Computed values

Within optB86b-vdW+U, PbCu2SiSe2Te2 in C2 is found to have a conventional cell volume (16 atoms) of 400.0 Å³.